Simulation summary

## monoclinic ordered In0.5Al0.5I2 [P21/m]
r2SCAN+rVV10 results
mean electron effective mass: 1.50 m_e

## monoclinic CdAsCl [P21/m]
r2SCAN+rVV10 results
mean electron effective mass: 0.25 m_e

## Sc2Te3 [R-3c]
r2SCAN meta-GGA results
remark: doubtful
mean electron effective mass: 0.75 m_e

## monoclinic ordered ZnS0.5Se0.5 [Cm], -1% uniaxial strain along [100]
DFT (PBEsol) results
mean electron effective mass: 0.13 m_e

## CsTaN2 [I-42d]
r2SCAN meta-GGA results
mean electron effective mass: 0.52 m_e

## triclinic C18H18N2O6 [P-1]
r2SCAN+rVV10 results
mean electron effective mass: 2.80 m_e

## tetragonal BaLa2CuO5 [I4/mcm]
r2SCAN meta-GGA results
mean electron effective mass: 15.00 m_e

## Cs2Na2MgZnO4 [C2]
r2SCAN+D3(BJ)-ATM results
mean electron effective mass: 0.35 m_e

## hexagonal GaBr2I [P63/mmc]
HISS results
mean electron effective mass: 0.61 m_e

## elpasolite K2LiAlH6
DFT (PBEsol) results
mean electron effective mass: 0.48 m_e

## orthorhombic Ag2CuF4 [Cmce]
DFT (PBEsol) results
remark: doubtful
mean electron effective mass: 9.12 m_e

## rhombohedral InGa6P5As2 [R3m]
r2SCAN+rVV10 results
mean electron effective mass: 0.12 m_e

## tetragonal Ga5Al2Sb7 [I-4m2]
r2SCAN-L results
mean electron effective mass: 0.04 m_e

## cubic selenium diiodide [Fd-3m]
r2SCAN+rVV10 results
mean electron effective mass: 0.20 m_e

## monoclinic KVBrCl4 [C2/m]
r2SCAN+U+rVV10 results
mean electron effective mass: 7.20 m_e

## Ac5Ru2O12 [C2/m]
r2SCAN meta-GGA results
mean electron effective mass: 17.00 m_e

## trigonal CsNaTcBr6 [P-31c]
r2SCAN+rVV10 results
mean electron effective mass: 13.00 m_e

## tetragonal FrLiHgTe2 [I-4m2]
DFT (PBEsol) results
mean electron effective mass: 0.09 m_e

## orthorhombic Ge2H6O2S [Cmcm], -1.5% uniaxial strain along [010]
PBEsol+D3(BJ) results
mean electron effective mass: 0.77 m_e

## orthorhombic NaAc4AuO8 [Cmmm]
r2SCAN meta-GGA results
mean electron effective mass: 0.85 m_e

## triclinic C9H13N3O [P-1]
r2SCAN+rVV10 results
mean electron effective mass: 2.60 m_e

## orthorhombic Ca2Mg2Se3S [Amm2]
DFT (PBEsol) results
mean electron effective mass: 0.25 m_e

## tetragonal KRbCu2C4 [P4/mmm], 1 + 1 superlattice
r2SCAN meta-GGA results
remark: doubtful
mean electron effective mass: 0.60 m_e

## rhombohedral Zn3InAlSe6 [R3], +3% biaxial strain in the (0001) plane
r2SCAN+D3(BJ) results
mean electron effective mass: 0.16 m_e

## MgMo2O5 [Cmcm]
r2SCAN+U results
mean electron effective mass: 3.70 m_e

## trigonal Ra3PoSe2 [P-3m1]
r2SCAN+rVV10 results
mean electron effective mass: 0.42 m_e

## rhombohedral ordered MgSe0.5S0.5 [R-3m]
r2SCAN meta-GGA results
mean electron effective mass: 0.34 m_e

## orthorhombic K2NiCl3F [Immm]
r2SCAN+U results
mean electron effective mass: 14.00 m_e

## monoclinic Cs2Pt(SeO3)2 [C2/m]
r2SCAN meta-GGA results
mean electron effective mass: 1.10 m_e

## ZnMnSnO4 [Imma]
r2SCAN+U results
mean electron effective mass: 0.28 m_e

## monoclinic C4H10BN3 [P21/c]
r2SCAN+rVV10 results
mean electron effective mass: 5.90 m_e

## monoclinic C4O2Se4 [P21/c], on the lattice of C4O2S4
rVV10 results
mean electron effective mass: 1.52 m_e